Calculated properties

We ran DFT (PBE) on InNa3Se2 (Pmmm) (remark: doubtful: the k-mesh, or the interpolation on it, may be too coarse) and found that its conventional cell volume (Z = 1) is 194.8 Å³.
When MgAu3 (Pmmn) is calculated with PET-OMat-S (machine-learned potential), the unit cell volume (Z = 2) is 142.4 Å³.